{"compound": "AlSi5B23", "space_group": "P1", "method": "r2SCAN+rVV10", "cell volume [Å³]": 282.5, "number of atoms in the cell": 29}
{"compound": "monoclinic Cs3La3Si2I4", "space_group": "Cc", "method": "DFT-PBE", "cell volume [Å³]": 2213, "number of atoms in the cell": 48}
{"compound": "monoclinic Sn4S4SeTe3", "space_group": "Cm", "method": "DFT-PBEsol", "unit-cell volume (24 atoms) [Å³]": 642.7, "volume per atom [Å³]": 26.78}
{"compound": "monoclinic NbVO5", "space_group": "P21/m", "method": "DFT-HSE06", "unit cell volume (Z = 2) [Å³]": 183.6, "volume per atom [Å³]": 13.11}
{"compound": "hexagonal Co2Mn3O8", "space_group": "P63mc", "method": "DFT-PBEsol", "remark": "not the ground state", "unit cell volume (26 atoms) [Å³]": 243.5, "volume per atom [Å³]": 9.367}
{"compound": "tetragonal ZnSe", "space_group": "I4/m", "method": "DFT-r2SCAN", "unit cell volume [Å³]": 432.7, "number of formula units Z": 8}
{"compound": "orthorhombic Ti3VSi4", "space_group": "Pmmm", "method": "MACE-MPA-0 (machine-learned potential)", "volume of the unit cell (Z = 1) [Å³]": 112.4, "volume per atom [Å³]": 14.05}
{"compound": "Sc2InAlGaN5", "space_group": "Cm", "method": "SevenNet-0 (machine-learned potential)", "volume of the unit cell (20 atoms) [Å³]": 221.0, "volume per atom [Å³]": 11.05}